Calculated properties

r²SCAN run on NaCl-type AsTh finished: bulk resistivity at room temperature = 18 μΩ cm